DFT results

* manganite (manganese oxyhydroxide): r²SCAN+U+rVV10 ρ 4.34 g/cm^3, energy relative to competing phases -30 meV/atom [experimental value: density 4.33 g/cm³ (manganite, from specific gravity)]
* Ag2 La1 Sn2 (#139): r2SCAN ρ 7.97 g/cm^3, energy relative to competing phases 0 meV/atom, atomization energy per atom 3.71 eV per atom, DOS at the Fermi level 0.25 per eV per atom